First-principles data

AgCrTe2 (R3m) was studied in DFT-HSE06, where its me* (lightest direction) equals 0.70 m₀, its electron effective mass along the heaviest direction equals 2.3 m₀, its electron DOS mass mde equals 3.5 m₀, its effective conduction band density of states (300 K) equals 1.6e+20 per cm³, its hole mass equals 0.48 m₀ and its smallest principal hole effective mass equals 0.37 m₀.
Within DFT-r2SCAN, VNi4Pt3 (I4/mmm) is found to have a N(EF) including spin-orbit coupling of 0.80 per eV per atom and a SOC-corrected cohesive energy of 5.01 eV/atom.
Within DFT-r2SCAN, Y4Ag4Se3STe4 (Cm, no. 8) is found to have a directionally averaged hole effective mass (harmonic mean) of 0.812 m₀ and a formation energy referenced to the R-3m phases of YAgSeTe and YAgSTe of 3.384 meV per atom.
Within PET-OMat-S+D3(BJ) (machine-learned potential), CaMgBiI (R-3m, no. 166) is found to have a volume of 33.5 A^3/atom.
Within r²SCAN+rVV10, FeCo6 (C2/m) is found to have a D_calc of 8.87 g/cm^3, a cohesive energy (E_coh) of 5.02 eV/atom and a density of states at the Fermi level of 0.85 per eV per atom.
δ-Cu7In3 was studied in DFT-r2SCAN, where its average Bader charge of Cu equals -0.15 e and its average Bader charge of In equals 0.35 e.
Within DFT-r2SCAN, CsRb2SiF7 (P4/mbm, no. 127) is found to have a shear modulus of elasticity of 15.6 GPa, a tensile modulus of 40.1 GPa, a transverse contraction ratio of 0.28, a D_calc of 4.09 g/cm^3, a bulk modulus (K) of 30.5 GPa and a Ranganathan–Ostoja-Starzewski anisotropy index of 0.30.
V_As in SrZn2(AsO4)2 (P21/c, no. 14) (Wyckoff 4e, x = 0.45, y = 0.7, z = 0.06) was studied in r²SCAN with HSE06 band edges, where its zero-phonon line for electron capture in charge state +1 equals 2.79 eV and its structural relaxation energy after a defect of charge +1 captures an electron equals 1.98 eV.
Within DFT-r2SCAN, the (0001) surface of CaZnSn (P63/mmc) (ending in half a plane of Ca over ZnSn) is found to have a mean tensile surface stress (τ11 + τ22)/2 of -0.5 N/m.
Within DFT-r2SCAN, V2Ag3Sb4 (P63/mmc) is found to have a ΔEf of -0.06 eV/atom.
Within DFT-HSE06, the (110) surface of CaScSe2 (P4/mmm) (11.2 Å film) (remark: doubtful: it includes the strain energy of another functional's geometry) is found to have a specific surface energy of 0.37 J m⁻².
Within r²SCAN+rVV10 shifted to the HSE06 gap, AuGa4S7 (Pmn21, no. 31) is found to have a long-wavelength refractive index of 3.74, an ε∞ of 14.0, a refractive index at a wavelength of 589 nm of 2.08, an optical birefringence (λ → ∞) of 2.881, a birefringence at 589 nm of 0.726 and an absorption threshold for vertical transitions at α = 1 μm⁻¹ of 0.64 eV.
Within DFT-r2SCAN, Sc_Mg in chalcopyrite MgSiAs2 (I-42d, no. 122) (substituted fraction x = 1/16) is found to have a lattice constant a of 5.936 Å, a lattice parameter c of 10.64 Å, an avg. dopant–NN distance (4 neighbors) of 2.658 Å and a ΔV_atom/V_atom of 0.199 %.
Na6Bi2O (C2/c) was studied in r²SCAN+rVV10, where its compression modulus equals 23 GPa.
Within DFT-HSE06, O_i-S_O in β-Ga2O3 (C2/m, no. 12) (remark: shallow levels aren't counted) is found to have a lowest charge at which the defect is stable of -2 e.
La6Ge3TeSe2 (C2/m, no. 12) was studied in r²SCAN+rVV10, where its N_4p(EF) of Se in states/(eV·Se atom) equals 0.036.
Within SCAN+rVV10, In2Ga2AlAs5 (I-4m2, no. 119) is found to have a volume of 24.7 A^3/atom.
Within a test of r²SCAN's magnetic order (no splitting calculated), Li3YMn2Zr2N6 (Pc, no. 7) (remark: not an altermagnet) is found to have a mean altermagnetic spin-splitting energy calculated with the HSE06 hybrid functional of 0.000 eV.
A sheet of TiSnTaS6 (Cm) (2 layers) was studied in r²SCAN+D3(BJ), where its average nearest-neighbor distance equals 2.450 Å, its vertical distance between the top and bottom atoms equals 8.710 Å and its mean interlayer spacing ⟨d⟩ equals 5.820 Å.
ThHfCo2H6 (R-3m, no. 166) was studied in DFT-r2SCAN, where its volume-specific absorption cross-section σ_abs/V of a small sphere in H₂O (400–700 nm) equals 11 μm²/μm³ and its volume-specific absorption cross-section σ_abs/V of a small sphere in H₂O (700–1350 nm) equals 5.6 μm²/μm³.
WRuAl2 (Cmcm, no. 63) was studied in DFT-PBEsol, where its frequency of the lowest Γ-point optical mode (negative values denote imaginary frequencies) equals -45.93 cm^-1.
Within DFT-r2SCAN, Tl3Cr2HfS6 (C2/m, no. 12) is found to have an occupation n_3p per S atom of 4.7 and an occupied S 3p band center relative to the Fermi level of -3.62 eV.
Within DFT-r2SCAN, V15WFe4 (P4/mmm, no. 123) is found to have a resistivity–mean free path product along the worst axis of 13.6 ×10⁻¹⁶ Ω m² and a degree of transport spin polarisation of -38 %.
Within DFT-PBEsol, changchengite (IrBiS) is found to have a calculated maximum bandgap in the neighbourhood of the Fermi energy of 0.705 eV and a calculated energy gap between occupied and unoccupied states of 0.705 eV.